Na3LiWO5 (P-1)
functional: r2SCAN shifted to the HSE06 gap
refractive index n for 589 nm light polarised at 18° to the c axis: 1.87
index of refraction at 589 nm along a principal axis tilted 29° from a: 1.89
index of refraction at 589 nm along a principal axis tilted 38° from b: 1.97

KNaAl$_2$O(AsO$_4$)$_2$ (Pnma)
functional: r2SCAN shifted to the HSE06 gap
refractive index along the a axis at 589 nm: 1.65
refractive index along the b axis at 589 nm: 1.65
refractive index n in the crystallographic c direction at λ = 589 nm: 1.66

C$_{10}$H$_{16}$Cl$_2$Si$_2$ (P2$_1$/c)
functional: r2SCAN+rVV10 shifted to the HSE06 gap
refractive index n for 589 nm light polarised almost normal to the a–b plane: 1.69
refractive index along the b axis at 589 nm: 1.71
index of refraction at 589 nm along a principal axis tilted 6° from a: 1.73

Pb$_3$Bi$_2$Se$_2$S$_4$ (R$\bar{3}$m)
functional: r2SCAN+rVV10 shifted to the HSE06 gap
refractive index at 589 nm (E ⊥ c): 4.98
refractive index n in the crystallographic c direction at λ = 589 nm: 4.54

K$_3$Ac$_2$NpSe$_6$ (C2/m)
functional: r2SCAN+rVV10 shifted to the HSE06 gap
refractive index at 589 nm normal to the ab plane: 2.16
refractive index along the a axis at 589 nm: 2.32
refractive index along the b axis at 589 nm: 2.38

NaF$_2$ (Immm)
functional: r2SCAN shifted to the HSE06 gap
refractive index along the a axis at 589 nm: 1.29
refractive index along the b axis at 589 nm: 2.53
refractive index n in the crystallographic c direction at λ = 589 nm: 1.29

BiSbO$_3$ (C2/c)
functional: r2SCAN shifted to the HSE06 gap
refractive index along the b axis at 589 nm: 2.38
index of refraction at 589 nm along a principal axis tilted 42° from a: 2.42
refractive index n for 589 nm light polarised at 27° to the c axis: 2.47

C$_3$H$_6$CdO$_6$ (C2/c)
functional: r2SCAN+rVV10 shifted to the HSE06 gap
index of refraction at 589 nm along a principal axis tilted 15° from a: 1.53
refractive index along the b axis at 589 nm: 1.62
refractive index n for 589 nm light polarised at 40° to the c axis: 1.68

CaB2C6 (Fmm2)
functional: r2SCAN shifted to the HSE06 gap
refractive index along the a axis at 589 nm: 3.98
refractive index along the b axis at 589 nm: 2.06
refractive index n in the crystallographic c direction at λ = 589 nm: 3.19

C$_{20}$H$_{12}$CuN$_2$O$_4$ (P2$_1$/c)
functional: r2SCAN+rVV10 shifted to the HSE06 gap
refractive index n for 589 nm light polarised at 44° to the c axis: 1.67
refractive index along the b axis at 589 nm: 1.74
index of refraction at 589 nm along a principal axis tilted 46° from a: 1.99

RbGa3Br8 (C2/m)
functional: r2SCAN+rVV10 shifted to the HSE06 gap
refractive index along the b axis at 589 nm: 1.87
index of refraction at 589 nm along a principal axis tilted 36° from a: 1.87
refractive index n for 589 nm light polarised at 41° to the c axis: 1.93

HfS2 (P-6m2)
functional: LDA
remark: doubtful
real refractive index (589 nm): 2.437
Im(ñ) at 589 nm: 0.921
experiment: HfS2 (P-3m1): refractive index = 2.49